Computed values

When CaLaAsSe (R3m, No. 160) is calculated with r²SCAN+rVV10, the heat capacity per unit mass at constant volume and 298 K is 0.288 J g⁻¹ K⁻¹.
We ran DFT-r2SCAN on YCuSe2 (P3m1, No. 156) and found that its heat capacity per unit mass at constant volume and 298 K is 0.309 J g⁻¹ K⁻¹.
When Ti2O(PO4)2 (P-1, No. 2) is calculated with DFT-r2SCAN, the heat capacity per unit mass at constant volume and 298 K is 0.693 J g⁻¹ K⁻¹.
We ran r²SCAN+U on Ba2MnO3 (C2/c, No. 15) and found that its heat capacity per unit mass at constant volume and 298 K is 0.352 J g⁻¹ K⁻¹.